Computed values

Calculations on CdN6 (C2) with r2SCAN yield a lowest optical phonon frequency at Γ (imaginary shown as negative) of 52.58 1/cm, a mean electronic dielectric constant ε<sub>∞</sub> of 3.329 and a direction-averaged n(0) of 1.825.
With r2SCAN, we obtain for LaCoRh<sub>2</sub>B (P4/mmm, tetragonal) a magnetic moment of 0.18 Bohr magnetons per atom.
Calculations on CsBrF<sub>2</sub> (P6<sub>3</sub>/mmc, hexagonal) with PBEsol yield a c<sub>11</sub> of 19.56 GPa, a c<sub>12</sub> of 11.75 GPa, a c<sub>13</sub> of 11.07 GPa, a c<sub>33</sub> of 15.34 GPa and a c<sub>44</sub> of -0.87 GPa.
Calculations on Li(110)/NiGe(011) with r2SCAN+rVV10 yield a separation between the metal and substrate slabs of 1.36 Å.
With r2SCAN, we obtain for Sr<sub>7</sub>Pd<sub>2</sub>Ag<sub>2</sub> (Imm2, orthorhombic) an interband imaginary permittivity ε″ at 3 eV of 4.9 and an interband imaginary permittivity ε″ at 5 eV of 2.3.
Calculations on amorphous SiO₂–La₂O₃–TiO₂ (76.6 mol% SiO₂, 14.3 mol% La₂O₃, 9.1 mol% TiO₂) with a learned potential yield a mass density of 3.368 g/cm³, a number density of 66.714 atoms/nm³ and a coordination number averaged over all cations of 4.788.
Calculations on K<sub>4</sub>Y<sub>3</sub>PaS<sub>8</sub> (R-3m, rhombohedral) with r2SCAN+rVV10 yield a volume per atom of 25.6 Å^3/atom.
With r2SCAN, we obtain for Sc3Zr3RuBi2 (P-62m) an interband imaginary permittivity ε″ at 0.5 eV of 67, an interband imaginary permittivity ε″ at 0.75 eV of 51, an interband imaginary permittivity ε″ at 1 eV of 33, an interband imaginary permittivity ε″ at 1.25 eV of 22, an interband imaginary permittivity ε″ at 1.5 eV of 23 and an interband imaginary permittivity ε″ at 2 eV of 18.
Calculations on NaHoS2 (R-3m) with r2SCAN yield an electron Fröhlich coupling constant of 1.88, an electron polaron stabilization energy of 73 meV, a conduction-band polaron mass of 0.80 m_e, a valence-band Fröhlich constant of 2.25, a hole-polaron binding energy E<sub>b</sub> of 87 meV and a polaron-renormalized hole effective mass of 1.5 m_e.
With r2SCAN + SOC, we obtain for potassium fluorochromate (P1, triclinic) a VB spin splitting of 4 meV and a CB spin splitting of 0.00 meV.
With r2SCAN, we obtain for CaLa<sub>2</sub>MgCo (P4/mmm, tetragonal) a number of electrons outside the atoms per formula unit of 0.19.
With r2SCAN + SOC, we obtain for NaBaAlS<sub>3</sub> (Pnma, orthorhombic) a VB spin splitting of 0.00 meV, an α (VB spin splitting) of 0.00 eV Å, a CB spin splitting of 0.00 meV and a linear spin-splitting coefficient of the conduction band of 0.00 eV Å.